formula & symmetry & case & theory & remark & result \\
\hline
AgIrLa2C & P4/mmm, no. 123 & - & r2SCAN & - & absorption cross section per particle volume (C_abs/V) for a small sphere immersed in water, 400 to 700 nm 23 μm²/μm³; absorption cross section per particle volume (C_abs/V) for a small sphere immersed in water, 700 to 1350 nm 6.3 μm²/μm³ \\
Rb6HCl2F3 & C2/m, no. 12 & - & r2SCAN+rVV10 & - & average Bader volume of Rb 27.8 Å3; average Bader volume of H 22.9 Å3; average Bader volume of Cl 36.1 Å3; average Bader volume of F 19.2 Å3 \\
InCuSc2 & P4/mmm, no. 123 & - & r2SCAN & - & absorption cross section per particle volume (C_abs/V) for a small sphere immersed in water, 400 to 700 nm 17 μm²/μm³; absorption cross section per particle volume (C_abs/V) for a small sphere immersed in water, 700 to 1350 nm 6.6 μm²/μm³ \\
WTi & Pbcm, no. 57 & - & r2SCAN & - & Drude plasma frequency 3.75 eV; RMS Fermi velocity 2.61 ×10⁵ m/s; ρ_0λ product 10.3 ×10⁻¹⁶ Ω m²; lowest free-carrier plasma energy 3.16 eV; highest plasma frequency ω_p in any direction 4.29 eV; ρ × λ (best axis) 7.60 ×10⁻¹⁶ Ω m² \\
GaCuPdIr & F-43m, no. 216 & P = 2.5 GPa & optPBE-vdW & without LO-TO splitting & highest optical phonon frequency at Γ 205 cm⁻¹ \\
Rh2Th & P6_3/mmc, no. 194 & p-type conduction & HSE06 with spin–orbit coupling & - & Seebeck coefficient α for a doping density of 1e+18/cm³ at 600 K 9 μV/K; Seebeck coefficient α for a doping density of 1e+19/cm³ at 600 K 9 μV/K; Seebeck coefficient α for a doping density of 1e+20/cm³ at 600 K 11 μV/K; Seebeck coefficient α for a doping density of 1e+21/cm³ at 600 K 26 μV/K \\
Au4Ag3Cu & I4/mmm, no. 139 & - & r2SCAN & - & ε_2 at 3 eV excluding the intraband (Drude) term 7.7; ε_2 at 5 eV excluding the intraband (Drude) term 4.7 \\
PtTa & Pm-3m, no. 221 & in the TaCo lattice & PBEsol & - & near-Fermi-level density of states (DOS, window half-width ≈ 0.2 eV) 1.122 states/eV per atom; ⟨v_F⟩ 5.716 10⁵ m/s; C11 271.8 GPa; C12 621.1 GPa; C44 115.1 GPa \\
TmAgSe2 & P212121 & Fe on Tm's site, in the growth that favours it most & r2SCAN with HSE06 band edges & further charges may be stable & formation energy with the Fermi level at midgap 0.59 eV \\
Y3As2 & R-3m, no. 166 & - & LDA & - & near-Fermi-level density of states (DOS, window half-width ≈ 0.2 eV) 0.790 states/eV per atom; modulus of rigidity (Hill average) 26.20 GPa; modulus of elasticity (Hill average) 69.06 GPa; C11 118.7 GPa; C12 34.09 GPa; C13 37.53 GPa \\
Sc2SbS & R-3m, no. 166 & - & r2SCAN & - & elastic constant C11 143 GPa; elastic constant C12 39.7 GPa; elastic constant C13 61.7 GPa; elastic constant C33 145 GPa; elastic constant C44 70.5 GPa; elastic constant C14 17.2 GPa \\
AgNi2Ca2 & Immm, no. 71 & - & r2SCAN & - & λ at the reflectance dip 630 nm; reflectance at the dip minimum 51 % \\